Computed values

* Mn2GeSe5 (P-3m1): r2SCAN+rVV10 calculated density 5.12 g/cm3, decomposition energy (negative if stable) 94 meV atom⁻¹, cohesive energy per atom 3.57 eV per atom, density of states at the Fermi level 0.19 per eV per atom
* NiMnIn2O6 (P21/c): r2SCAN+U mean phonon frequency ⟨ω⟩ for Ni atoms 237 cm⁻¹, mean phonon frequency ⟨ω⟩ for Mn atoms 346 cm⁻¹, mean phonon frequency ⟨ω⟩ for In atoms 159 cm⁻¹, mean phonon frequency ⟨ω⟩ for O atoms 441 cm⁻¹
* Co2FeAl (P4/mmm): r2SCAN meta-GGA average partial charge on cobalt by Bader partitioning -1.10 e, average partial charge on iron by Bader partitioning 0.24 e, average partial charge on aluminum by Bader partitioning 1.96 e
* IrRh4 (R-3m), (10-11) slab, 9.3-Å-thick slab: N12 near-Fermi-level density of states (DOS, window half-width ≈ 0.2 eV) 1.477 states/eV per atom
* W4GeSi7 (Pmm2): DFT (PBEsol) near-Fermi-level density of states (DOS, window half-width ≈ 0.4 eV) 0.141 states/eV per atom, Hill-averaged shear modulus GH 193.2 GPa, VRH Young's modulus 451.6 GPa, polycrystalline Poisson's ratio ν (Hill average) 0.169, longitudinal wave velocity of the polycrystalline aggregate 6.873 km/s, speed of sound (shear waves, polycrystal) 4.340 km/s
* ScAl3C3 (P63/mmc), Si on Al's site, site 2c at 1/3 2/3 0.25, in the growth that favours it most: r2SCAN with HSE06 band edges (remark: further charges may be stable) defect formation energy at mid-gap -0.19 eV
* GeNb3(PO4)6 (R3): r2SCAN meta-GGA Vzz at the Ge nucleus 0.15 ×10²¹ V/m², asymmetry parameter of the electric field gradient at Ge 0.00, magnitude of e²qQ/h at the Ge site 0.710 MHz, Ge NQR frequency ν_NQR (highest line) 0.118 MHz
* TiSn7O16 (Immm), tin vacancy, Wyckoff position 4i (0, 0, 0.25), at the chemical potential limit that most favours the defect: r2SCAN with HSE06 band edges defect formation energy at the valence band maximum (q = -4) 15.45 eV
* SrPH (Pnma): HSE06 hybrid DFT volume per atom 21.0 Å^3/atom
* K2NdSmS4 (P2/m): HSE06 hybrid DFT (remark: 4f levels left out) calculated energy gap 3.12 eV
* SrTaPt (P4/nmm): DFT (PBEsol) near-Fermi-level density of states (DOS, window half-width ≈ 0.2 eV) 0.763 states/eV per atom, Hill-averaged shear modulus GH 32.00 GPa, VRH Young's modulus 84.25 GPa, C11 163.7 GPa, C12 55.51 GPa, C13 49.13 GPa
* tetragonal SmSF(001) on top of rhombohedral thorium(IV) nitride (0001): r2SCAN+rVV10 with HSE06 band edges (remark: 4f levels left out) valence band offset Ev(SmSF) − Ev(Th3N4) -1.58 eV, conduction band offset Ec(SmSF) − Ec(Th3N4) -1.78 eV